Calculated properties

elpasolite Cs2NaYBr6 in Fm-3m by BLYP -> unit-cell volume (40 atoms) 1548 Å³
In5P2As2Sb in Imm2 by DFT (PBEsol) -> unit-cell volume 565.5 Å³, number of formula units Z 2
tetragonal double perovskite strontium zinc tungstate by r2SCAN meta-GGA -> unit-cell volume 249.6 Å³, number of atoms in the cell 20, volume per atom 12.48 Å³
ordered W0.5Mo0.5Se3 in P4/mmm by PET-MAD-S 1.6 (machine-learned potential) -> unit-cell volume (8 atoms) 234.3 Å³
La2YScSe6 in P21/c by r²SCAN+rVV10 -> unit-cell volume (Z = 2) 536.4 Å³
ScMgIn in P63/mmc by r²SCAN+rVV10 -> unit-cell volume (6 atoms) 131.0 Å³, volume per atom 21.84 Å³
Zr5TaAl3C3 in Cm by PET-MAD-S 1.6 (machine-learned potential) -> unit-cell volume (Z = 2) 401.2 Å³
fcc lanthanum by DFT (PBEsol) -> unit-cell volume (4 atoms) 136.2 Å³